* h-boron nitride, magnesium substitutional on boron next to a boron-on-nitrogen antisite defect (MgB–BN): r2SCAN meta-GGA (remark: B_N–Mg_B(-3) has rearranged away from the named sites; B_N–Mg_B(-3) may not be converged) transition level ε(-/3-) measured from the VBM 4.57 eV
* Sr$_{2}$PtI (No. 11): OFR2 electronic density of states near the Fermi level (within about 0.4 eV) 0.409 states/eV per atom
* CoCr$_{2}$Se$_{3}$S (No. 8): r2SCAN meta-GGA net spin moment 0.00 Bohr magnetons per atom
* amorphous S$_{48.6}$Ge$_{30}$Se$_{11.4}$Si$_{10}$: a learned potential ρ 3.041 g/cm^3, atomic number density ρ$_{0}$ 37.235 atoms/nm³, ⟨r⟩ 2.750